Simulation summary

According to GGA-PBE, hexagonal Y3Sc3NiTe2 (P-62m, #189) has a unit cell volume of 218.9 Å³, a number of atoms in the cell of 9 and a volume per atom of 24.32 Å³. According to WC, Cs2HgGeCl6 (Fm-3m) has a unit cell volume of 1164 Å³, a number of formula units Z of 4 and a volume per atom of 29.11 Å³.